Calculations on Ca5 Fe3 O8 in F222 (gap: HSE06, wavelength: 589, thickness: 500) with an independent-particle absorption spectrum (r²SCAN+U, shifted to HSE06's gap) yield a calculated absorption onset offset E_onset − E_g of 1.19 eV, a variation of the optical absorption onset with polarisation of 0.05 eV, an optical absorption coefficient α at 589 nm of 0.00 per μm, a theoretical maximum solar cell efficiency for a film 500 nm thick of 0.3 %, a RI at 589 nm of 2.01 and a birefringence at 589 nm of 0.015.

With an independent-particle absorption spectrum (r²SCAN+rVV10, shifted to HSE06's gap), we obtain for As1 K1 Zn1 in P63/mmc (gap: HSE06, wavelength: 800, thickness: 500) a calculated absorption onset offset E_onset − E_g of 0.02 eV, a variation of the optical absorption onset with polarisation of 1.58 eV, an optical absorption coefficient α at 800 nm of 3.85 per μm and a theoretical maximum solar cell efficiency for a film 500 nm thick of 31.9 %.

Calculations on Cu3 I25 Y6 in Cm (gap: HSE06, wavelength: 589, thickness: 500) with an independent-particle absorption spectrum (r²SCAN+rVV10, shifted to HSE06's gap) yield a calculated absorption onset offset E_onset − E_g of 0.36 eV, a RI at 589 nm of 2.31 and a birefringence at 589 nm of 0.358.

With an independent-particle absorption spectrum (r²SCAN+rVV10, shifted to HSE06's gap), we obtain for O2 Pb1 Sn1 in Pmma (gap: HSE06, wavelength: 808, thickness: 500) a calculated absorption onset offset E_onset − E_g of 0.11 eV, a RI at 808 nm of 2.63 and a birefringence at 808 nm of 0.176.

Calculations on Cl2 Pd3 S3 Se1 in Cm (gap: HSE06, wavelength: 2000, thickness: 500) with an independent-particle absorption spectrum (r²SCAN+rVV10, shifted to HSE06's gap) yield a calculated absorption onset offset E_onset − E_g of 0.58 eV, a variation of the optical absorption onset with polarisation of 0.33 eV, an optical absorption coefficient α at 2000 nm of 0.00 per μm, a theoretical maximum solar cell efficiency for a film 500 nm thick of 16.3 %, a RI at 2000 nm of 3.18 and a birefringence at 2000 nm of 0.601.